Calculated properties

| crystal | functional | remark | result |
|---|---|---|---|
| P-4m2 AlInP2(100) [zincblende (110)] on P4mm PbTiO3(100) | r2SCAN+rVV10 | - | work of separation per unit area 1.13 J m⁻²; closest atomic contact across the interface 1.84 Å; dipole potential step across the interface 1.35 eV |
| Fm-3m KCl(100) on Pmn21 Cu2ZnSiS4(010) | r2SCAN+rVV10 | - | work of separation per unit area 0.263 J m⁻²; closest atomic contact across the interface 2.40 Å; dipole potential step across the interface -0.881 eV |
| GaN(110) [F-43m] grown on MgSe2(100) [Pa-3], coincidence cell 3 | r2SCAN+rVV10 | - | work of separation per unit area 1.46 J m⁻²; closest atomic contact across the interface 2.15 Å; dipole potential step across the interface -0.395 eV |
| Cmcm Ta3N5(001) on F-43m GaSb(110) | r2SCAN+rVV10 | - | work of separation per unit area 0.62 J m⁻²; closest atomic contact across the interface 2.01 Å; dipole potential step across the interface -0.49 eV |
| TaC(100) [Fm-3m] grown on SrNb4O6(001) [P4/mmm] | r2SCAN+rVV10 | - | work of separation per unit area 1.11 J m⁻²; closest atomic contact across the interface 2.34 Å; contact potential difference Φ(film) − Φ(substrate) 0.72 eV |
| W(110) [Im-3m] grown on Pt6Si5(001) [P21/m] | r2SCAN+rVV10 | - | work of separation per unit area 4.63 J m⁻²; closest atomic contact across the interface 2.39 Å; contact potential difference Φ(film) − Φ(substrate) -0.176 eV |
| TiN(001)/Ta-terminated TaN(10−12) (tungsten carbide structure) stack | r2SCAN+rVV10 | - | interface separation energy 2.43 J m⁻²; metal–substrate work of adhesion W_a (not exceeding 2σ_metal) 2.43 J m⁻²; equilibrium wetting angle θ_eq 68.8 degrees; interfacial spacing d 2.16 Å |
| Pt(100) [Fm-3m] grown on DyNiSb(100) [F-43m] | r2SCAN+rVV10 | this method failed a lab check: work of separation | work of separation per unit area 3.81 J m⁻² |
| Mo2C(101) [Pbcn] grown on HfO2(111) [Fm-3m] | r2SCAN+rVV10 | this method failed a lab check: work of separation | work of separation per unit area 1.69 J m⁻² |
| Fe(110) on Ti-ended CaTiO3(010) (orthorhombic perovskite structure) | r2SCAN+rVV10 | this method failed a lab check: a work of adhesion's change between two substrates | interface separation energy 1.96 J m⁻²; metal–substrate work of adhesion W_a (not exceeding 2σ_metal) 1.96 J m⁻²; equilibrium wetting angle θ_eq 108 degrees |
| Nb(110)/TiC(001) (rock salt structure) stack | r2SCAN+rVV10 | - | interface separation energy 3.83 J m⁻²; metal–substrate work of adhesion W_a (not exceeding 2σ_metal) 3.83 J m⁻²; equilibrium wetting angle θ_eq 57 degrees; interfacial spacing d 1.52 Å |
| P63/mmc BaNiO3(10-10) on P63mc MgTe(10-10) | r2SCAN+rVV10 | - | work of separation per unit area 0.815 J m⁻²; closest atomic contact across the interface 2.06 Å; dipole potential step across the interface -3.46 eV |
| Pt2Si3(0001) [P63/mmc] grown on Ir2P(111) [Fm-3m] | r2SCAN+rVV10 | - | work of separation per unit area 3.94 J m⁻²; closest atomic contact across the interface 2.47 Å; contact potential difference Φ(film) − Φ(substrate) -0.653 eV |
| P312 SrGeTeO6(0001) on P-3m1 La2O3(0001) | r2SCAN+rVV10 | - | work of separation per unit area 0.71 J m⁻²; closest atomic contact across the interface 2.31 Å |
| LuMg(100) [Pm-3m] grown on Ta2C(0001) [P-3m1] | r2SCAN+rVV10 | - | work of separation per unit area 3.20 J m⁻²; closest atomic contact across the interface 2.91 Å; contact potential difference Φ(film) − Φ(substrate) -1.82 eV |
| AuSn4(010) [Ccce] grown on SrS(100) [Fm-3m] | r2SCAN+rVV10 | this method failed a lab check: work of separation | work of separation per unit area 0.513 J m⁻² |